{"formula": "hexagonal AlN(11-20)/4H SiC(11-20) interface", "xc": "r²SCAN+rVV10", "work of separation [J/m²]": 4.65, "shortest distance across [Å]": 1.82, "interface dipole [eV]": -1.70}
{"formula": "cubic CrBaO3", "xc": "r2SCAN", "remark": "not the ground state; doubtful", "lowest optical phonon at the zone centre (negative if imaginary) [cm⁻¹]": -64.94}
{"formula": "Rb3Na3CrBr8", "sg": "C2/m", "xc": "r²SCAN+U+rVV10", "field gradient Vzz (Cr) [×10²¹ V/m²]": -7.12, "field gradient's asymmetry (Cr)": 0.05, "quadrupole coupling size (Cr) [MHz]": 25.8, "highest NQR line (Cr) [MHz]": 12.9}
{"formula": "SrBaSiO4", "sg": "P2_12_12_1", "xc": "r2SCAN", "largest Pockels coefficient [pm/V]": 0.43, "largest n3r [pm/V]": 2.49, "largest n3r over the permittivity along the field [pm/V]": 0.18}
{"formula": "BiLi5O5", "sg": "C2/m", "xc": "r2SCAN", "bulk over shear modulus": 1.56, "longitudinal sound speed [km/s]": 5.96, "transverse sound speed [km/s]": 3.51, "mean sound speed [km/s]": 3.89, "Debye temperature [K]": 528, "minimum lattice thermal conductivity [W/(m K)]": 1.5}
{"formula": "InZnAu2Ba", "sg": "F222", "xc": "HSE12s", "theoretical band gap [eV]": 0.0}
{"formula": "FeCuBi2O6", "sg": "R3", "xc": "r²SCAN+U and HSE06", "remark": "signs depend on the cell's orientation", "piezoelectric stress coefficient (e11) [C/m²]": -0.24, "piezoelectric stress coefficient (e14) [C/m²]": 0.22, "piezoelectric stress coefficient (e15) [C/m²]": 2.50, "piezoelectric stress coefficient (e22) [C/m²]": 1.11, "piezoelectric stress coefficient (e31) [C/m²]": 1.97, "piezoelectric stress coefficient (e33) [C/m²]": 3.19}
{"formula": "chalcopyrite TlCuS2", "sg": "I-42d", "case": "(101) surface, ending in half a plane of S over Tl", "xc": "r2SCAN", "outer atoms move out from slab middle (S) [Å]": -0.15}
{"formula": "Cr4InSe8", "sg": "F-43m", "xc": "r2SCAN", "band centre from the Fermi level (filled shells, Se 4p) [eV]": -2.70}
{"formula": "C2H3CuN4S", "sg": "P2_1/c", "xc": "r²SCAN+rVV10", "energy above hull [meV/atom]": 286, "cohesive energy [eV/atom]": 4.37, "density [g/cm³]": 2.63}
{"formula": "cubic perovskite YbCsCl3", "sg": "Pm-3m", "case": "+2.4% uniaxial strain along [110]", "xc": "PBEsol", "remark": "doubtful", "mean electronic relative permittivity": 2.900, "long-wavelength refractive index (mean over directions)": 1.703}
{"formula": "Fe(110)/ε-TaN-structured TaN(11−20)", "xc": "r²SCAN+rVV10", "work of separation [J/m²]": 3.21, "work of adhesion (at most twice the metal's surface energy) [J/m²]": 3.21, "contact angle [degrees]": 83, "spacing [Å]": 1.70}
{"formula": "NaLuS2", "sg": "R-3m", "xc": "r2SCAN", "mean on site force constant (Na) [N/m]": 35, "mean on site force constant (Lu) [N/m]": 145, "mean on site force constant (S) [N/m]": 109}
{"formula": "Cu4Hf3Ge2", "sg": "P-62m", "xc": "Ziman's formula (on r²SCAN's electron-phonon coupling, with PBEsol's spin-orbit correction)", "rise of the phonon-limited resistivity with temperature at 300 K in r2SCAN, with any correction for spin-orbit coupling [% per K]": 0.356}
{"formula": "KH2PO3S", "sg": "Cm", "xc": "r2SCAN", "highest polar longitudinal frequency [cm-1]": 2826}
{"formula": "GaI3O9", "sg": "P6_3", "case": "at 600 K", "xc": "r2SCAN", "lattice thermal conductivity within one 100 nm grain (a) [W/(m K)]": 1.0, "lattice thermal conductivity within one 100 nm grain (b) [W/(m K)]": 1.0, "lattice thermal conductivity within one 100 nm grain (c) [W/(m K)]": 0.93}
{"formula": "Pd5Pt6Al", "sg": "Immm", "xc": "r2SCAN", "field gradient Vzz (Al) [×10²¹ V/m²]": -0.32, "field gradient's asymmetry (Al)": 0.79, "quadrupole coupling size (Al) [MHz]": 1.13, "highest NQR line (Al) [MHz]": 0.310}
{"formula": "GaAu6AgSr2", "sg": "C2/m", "xc": "r2SCAN", "electrons per atom (filled shells, Ga 4p)": 2.7, "band centre from the Fermi level (filled shells, Ga 4p) [eV]": -3.46}
{"formula": "α-GaGeTe(0001) grown on cubic GaAs(111)B", "xc": "r²SCAN+rVV10 with HSE06 band edges", "valence offset (film less substrate) [eV]": -0.557, "conduction offset (film less substrate) [eV]": -1.06}
{"formula": "BaMgF4", "sg": "Cmc21", "xc": "LAK", "elastic constant C33 [GPa]": 103, "elastic constant C44 [GPa]": 27.9, "elastic constant C66 [GPa]": 33.3}
{"formula": "ordered Hg0.4Zn0.6Se0.4S0.2Te0.4", "sg": "P1", "case": "Cm order with 46% unlike pairs", "xc": "PBEsol", "lattice constant a [Å]": 4.185, "lattice constant b [Å]": 7.287, "lattice constant c [Å]": 9.393, "density [g/cm³]": 6.604, "mean distance to the nearest neighbour [Å]": 2.482}
{"formula": "BiCa2Ba2SbS", "sg": "I4mm", "case": "electrons", "xc": "r²SCAN + spin-orbit coupling", "remark": "The undoped crystal's own electrons and holes change the coefficient by 10 μV/K or more up to 10¹⁸ per cm³ at 600 K and up to 10¹⁹ at 900 K, and the second set's often at heavier doping and lower temperature too. Those values hang on the gap, and on giving electrons and holes the same relaxation time. r2SCAN usually makes a gap too narrow. HSE06 gives these bands a gap of 0.56 eV", "highest power factor over relaxation time (300 K) [×10¹⁰ W/(m K² s)]": 2.7, "highest power factor over relaxation time (600 K) [×10¹⁰ W/(m K² s)]": 7.3, "highest power factor over relaxation time (900 K) [×10¹⁰ W/(m K² s)]": 15}
{"formula": "B2 PrCd(100)/B1 KF(100) stack", "xc": "r²SCAN+rVV10 with HSE06 band edges", "remark": "this method failed a lab check: a barrier's change between two metals on one substrate; 4f levels left out", "electron barrier [eV]": 0.438, "hole barrier [eV]": 7.96}
{"formula": "Ni2Li3SbO6", "sg": "C2/m", "case": "at 300 K", "xc": "r²SCAN+U", "cubic forces at classical thermal displacements percent of harmonic": 16, "four phonon percent of heat carrying phonons scattering": 19, "tunnelling percent of conductivity": 11}